DFT results

compound  symmetry  theory  remark  result
bilayer with LaOCl on top of BiClTe  -  HSE06 with r2SCAN's spin-orbit shift  -  calculated upper sheet's gap 5.90 eV
Sr4MgRe2O12  R-3m  DFT-r2SCAN  -  electron density of states mass 5.9 m_e; effective density of conduction states at 300 K 3.6e+20 per cm³; distance to the next conduction band 0.09 eV; hole mass 3.3 m_e; hole density of states mass 5.2 m_e; effective density of valence states at 300 K 2.9e+20 per cm³
CaLaCoGa  F-43m  PET-OMat-S (machine-learned potential)  not the ground state  lowest optical phonon at the zone centre (negative if imaginary) 69.44 cm⁻¹
amorphous germanium-tellurium-selenium (45 at.% Ge, 13 at.% Te and 42 at.% Se)  -  r2SCAN with HSE06's shift  a learned potential made the glass  refractive index at 1550 nm 3.421